Q: What does r2SCAN give for Rb2Cr2O7 (rubidium dichromate) in C2/c?
A: The elastic constant (C11) is 40.7 GPa, the elastic constant (C12) is 9.0 GPa, the elastic constant (C13) is 12.5 GPa, the elastic constant (C22) is 38.4 GPa, the elastic constant (C23) is 8.0 GPa and the elastic constant (C33) is 43.6 GPa.

Q: What does HISS give for the (010) surface of Mg3ZnO4 in Cm (4.9 Å film) (remark: doubtful: it includes the strain energy of another functional's geometry)?
A: The surface energy is 1.4 J/m2.

Task: estimate the r²SCAN+U result for NiO (nickel oxide) in Fm-3m (temp. 300 K).
Answer: median free path (heat carriers) 160 nm, median speed (heat carriers) 3.7 km/s and median lifetime (heat carriers) 35 ps

Task: estimate the r2SCAN result for TaSi (tantalum silicide) in Immm.
Answer: nearest neighbours (Si–Si) 2.38 Å and nearest neighbours (Ta–Si) 2.62 Å